DFT results

With r2SCAN+U, we obtain for NpBaK2F8 (I-4m2, #119) an average K Bader charge of 0.90 e, an average Ba Bader charge of 1.73 e, an average Np Bader charge of 2.84 e and an average F Bader charge of -0.80 e.
Calculations on Sn4GaAu3Sr2 (P-4m2, #115) with DFT (r2SCAN) yield a R at λ = 450 nm of 50 %, a R at λ = 550 nm of 53 %, a R at λ = 633 nm of 56 % and a R at λ = 650 nm of 57 %.
With DFT (r2SCAN), we obtain for SnAl2Te (I-42d, #122) a magnetic moment per atom of 0.00 μB/atom.
Calculations on AgTeS2O8 (C2/m) with r2SCAN+rVV10 yield a paramagnetic Curie–Weiss temperature of -41 K.
With r2SCAN+rVV10, we obtain for the Al (111)–ML PdSe2 interface (remark: the sheet didn't stay whole) an unrelaxed separation energy per unit area of 1.96 J m-2, a vertical distance between the monolayer and the surface of 2.26 Å, a work function Φ of the contact of 4.12 eV and a change in E_vac after adding the 2D layer of 0.948 eV.
Calculations on In3Au3Sr (Pmmn, #59) with DFT (r2SCAN) yield a T_c (μ* = 0.10) of 0.49 K and a T_c (μ* = 0.16) of 0.00 K.
With DFT (r2SCAN), we obtain for the 119Sn Mössbauer spectrum of Ba2Ir2Sn2B (C2/m) a δ(Sn) relative to CaSnO3 or SnO2 of 1.95 mm/s, a quadrupole splitting ΔE_Q of Sn of -1.23 mm/s, a Sn-site V_zz of 14.1 ×10²¹ V/m² and a tin electric field gradient (EFG) asymmetry parameter of 0.55.
Calculations on a ZnS0.4375Te0.5625/AlAs0.3125P0.5625Sb0.125 heterostructure on a (110) Ge substrate with HSE06 + spin-orbit coupling (remark: this method failed a lab check: barrier for electrons) yield a band offset CBM(AlAs0.3125P0.5625Sb0.125) − CBM(ZnS0.4375Te0.5625) of -0.388 eV.
With DFT (r2SCAN), we obtain for CuCaBaSi3 (Fmmm, #69) a ρλ product along the least favorable axis of 178 ×10⁻¹⁶ Ω m².
With DFT (r2SCAN), we obtain for GaNiGe (F-43m, #216) an average atomic basin volume of nickel from Bader analysis of 13.4 Å^3, an average atomic basin volume of gallium from Bader analysis of 13.9 Å^3 and an average atomic basin volume of germanium from Bader analysis of 17.2 Å^3.
With hybrid DFT (HSE06), we obtain for the (Ga_Zn + N_O) complex in IGZO (P2/m, #10) (ordered alloy) a binding energy (Fermi level in the middle of the gap, energy released on pairing) of 0.24 eV, a binding energy (Fermi level at the conduction band minimum, energy released on pairing) of 0.87 eV and a binding energy (neutral pair from neutral constituents, energy released on pairing) of 1.73 eV.
With DFT (r2SCAN), we obtain for AuSrF4 (I4/mcm, #140) (at T = 300 K) a lattice thermal conductivity (k_L) of 4.0 W/(m K), a lattice contribution to thermal conductivity in the isotopically pure limit of 4.0 W/(m K), a lattice thermal conductivity including grain-boundary scattering (100 nm grains) of 2.7 W/(m K), a lattice contribution to the thermal diffusivity of 1.7 mm²/s, an isochoric heat capacity Cv of 2.36 MJ/(m³ K) and an anharmonic phonon line width in % of frequency (heat-capacity-weighted average) of 3.2.